{"formula": "monoclinic LiVO3", "sg": "C2/c", "xc": "r²SCAN", "unit cell volume (40 atoms) [Å³]": 464.8}
{"formula": "Mg2ScPd3", "sg": "P4/mmm", "xc": "WC", "unit cell volume (6 atoms) [Å³]": 97.83}